Simulation summary

According to r²SCAN, Ni5Pd7 in C2/m, No. 12 has a magnetic moment per formula unit of 6.82 μB.

According to r²SCAN, Ba2PdGa7 in P-4m2, No. 115 has a magnetic moment per formula unit of 0.00 μB.

According to r²SCAN, Ag3SeF in R3, No. 146 has a magnetic moment per formula unit of 0.00 μB.

At the r²SCAN level, RbLiSiF6 in P3m1, No. 156 shows a magnetic moment per formula unit of 0.00 μB.

According to r2SCAN+rVV10, Hg2TcCl8 in C2/m, No. 12 has a magnetic moment per formula unit of 0.00 μB.

At the r²SCAN level, Na3RhAu2Sn3 in P-62m shows a magnetic moment per formula unit of 0.00 μB.

At the r2SCAN+rVV10 level, lithium aluminum selenide in Pna2_1, No. 33 shows a magnetic moment per formula unit of 0.00 μB.

According to r2SCAN+U, NaFeRhO4 in Pc, No. 7 has a magnetic moment per formula unit of 0.00 μB.